Simulation summary

- Cs2Hg3I8·H2O [Cm, #8]: r²SCAN+rVV10 formation energy per atom -0.85 eV atom⁻¹
- PdP2F12 [P-1, #2]: vdW-DF-cx (remark: doubtful: it includes the strain energy of another functional's geometry) formation energy per atom -2.42 eV atom⁻¹
- Y6Cu2Ga [Immm, #71]: r2SCAN formation energy per atom -0.26 eV atom⁻¹
- NaMg2Cd2P3 [R-3m]: LDA formation energy per atom -0.42 eV atom⁻¹
- Ti5Mn4In [P4/mmm, #123]: r2SCAN formation energy per atom -0.15 eV atom⁻¹
- CaNiSi2 [Cmmm, #65]: TM formation energy per atom -0.60 eV atom⁻¹
- GaNb4Te4Se4 [F-43m]: r²SCAN+rVV10 formation energy per atom -0.79 eV atom⁻¹
- Mg4TaNbN6 [Cm, #8]: PBEsol formation energy per atom -1.09 eV atom⁻¹
- InGa5Sb6 [R3, #146]: PET-OMAD-S (machine-learned potential) formation energy per atom -0.11 eV atom⁻¹
- La3ZnN3 [P4/mmm]: PBEsol formation energy per atom -1.14 eV atom⁻¹
- Na2H6PtO6 [P-3], sheet, 1 layer: rVV10 formation energy per atom -1.12 eV atom⁻¹
- CsCdInTe3 [C2/c, #15]: vdW-DF-cx formation energy per atom -0.60 eV atom⁻¹
- ordered Hf0.8Ti0.2C [I4/m, #87]: r2SCAN formation energy per atom -1.03 eV atom⁻¹
- Ag2SiF6 [C2/m]: r2SCAN formation energy per atom -2.46 eV atom⁻¹
- Tl2AgSb [Amm2, #38]: r2SCAN formation energy per atom 0.06 eV atom⁻¹
- Cs3CaEu4Mo8O32 [P1]: r2SCAN formation energy per atom -2.55 eV atom⁻¹